Computed values

tetragonal CaLaYAg (space group P4mm); PET-OMat-S (machine-learned potential); unit cell volume (4 atoms): 125.5 Å³
orthorhombic BaNiBi (space group Pnma); GGA-PBE; volume of the conventional unit cell: 322.3 Å³; number of atoms in the cell: 12